First-principles data

DFT-r2SCAN predicts that orthorhombic Ca3B2N4 (Pnnm) has an electron effective mass along [001] of 0.45 mₑ, an electron effective mass along [010] of 0.47 mₑ and an a-axis electron effective mass of 0.47 mₑ.
r2SCAN+U predicts that tetragonal Ta2CeCsO7 (P4/mmm) has a mn* parallel to the (001) plane of 0.38 mₑ.